Computed values

orthorhombic TaInTlKSe<sub>4</sub> (space group I222, orthorhombic) by HSE06 (remark: doubtful: it includes the strain energy of another functional's geometry) → energy of mixing from KTl2TaSe4 and KIn2TaSe4 in the I-42m structure -0.824 meV/atom